Formula & Symmetry & Functional & Result \\
\hline
η-Cu2In & P63/mmc & r2SCAN & Re ε$_{r}$ at 633 nm wavelength -6.2; dielectric loss factor ε″ at 633 nm wavelength 36 \\
AlBiTeZn & #160 & r2SCAN & formation enthalpy -0.3 eV/atom \\
CdS(110) (F$\bar{4}$3m)/BiInO$_{3}$(010) (Pna2$_{1}$) interface & - & r2SCAN+rVV10 & interface separation energy 1.18 J m⁻²; shortest interfacial contact distance 2.21 Å; interface dipole potential step ΔV 0.53 eV \\
C$_{2}$Si$_{3}$Sn & #156 & MACE-MPA-0 (machine-learned potential) & second-order elastic constant C$_{44}$ 41.49 GPa; Poisson's ratio (Voigt–Reuss–Hill average) 0.320; calculated Vickers hardness (empirical relation) 6.843 GPa; longitudinal acoustic velocity (polycrystalline average) 6.527 km/s; transverse wave speed c$_{T}$ in a polycrystalline solid 3.359 km/s; Θ$_{D}$ (elastic) 447.8 K \\
ScMn7Fe5 & Cm & r2SCAN & saturation magnetic polarisation J$_{s}$ 0.91 T; Fermi-level spin polarization 5 % \\
AgCaSr$_{3}$ & #8 & r2SCAN & plasma energy 1.79 eV; rms Fermi velocity ⟨v_F²⟩^(1/2) 2.46 ×10⁵ m/s; ρ·λ 43.3 ×10⁻¹⁶ Ω m²; minimum unscreened plasma frequency 1.54 eV; largest principal value of ω$_{p}$ 2.04 eV; ρ × λ (best axis) 35.7 ×10⁻¹⁶ Ω m² \\
Bi$_{2}$MgTe$_{4}$ & #166 & vdW-DF-cx & formation enthalpy -0.4 eV/atom \\
Ga$_{2}$Mo$_{5}$Ti & #115 & r2SCAN & plasma energy 2.71 eV; rms Fermi velocity ⟨v_F²⟩^(1/2) 2.75 ×10⁵ m/s; ρ·λ 20.0 ×10⁻¹⁶ Ω m²; minimum unscreened plasma frequency 2.48 eV; largest principal value of ω$_{p}$ 3.10 eV; ρ × λ (best axis) 15.1 ×10⁻¹⁶ Ω m² \\
Co$_{3}$Ti$_{4}$V & #47 & r2SCAN & site-projected magnetic moment of V 1.69 μB \\
BaIrZnIn2 & P4/mmm & r2SCAN & EFG asymmetry parameter η at the Ba site 0.00; Zn-site V$_{zz}$ -15.0 ×10²¹ V/m²; EFG asymmetry parameter η at the Zn site 0.00 \\
Nb$_{2}$PtS$_{6}$ & #12 & r2SCAN+rVV10 & interband imaginary permittivity ε″ at 3 eV 8.1; interband imaginary permittivity ε″ at 5 eV 12 \\
thallium tetrafluoroaluminate & #15 & GW (G₀W₀@r2SCAN) & theoretical lowest direct bandgap 7.60 eV; quasiparticle renormalization factor Z at the VBM 0.82; quasiparticle renormalization factor Z at the CBM 0.86; theoretical E$_{g}$^SOC 7.33 eV; theoretical min. direct gap (incl. SOC) 7.34 eV \\